compound & symmetry & theory & result \\
\hline
SnMgLa$_2$O$_6$ & R$\bar{3}$, No. 148 & r2SCAN meta-GGA & volume of the conventional unit cell (hexagonal axes, 30 atoms) 386.7 Å³ \\
Pb$_3$Si & Pmma, No. 51 & BLYP & volume of the conventional unit cell (Z = 2) 325.2 Å³; volume per atom 40.64 Å³ \\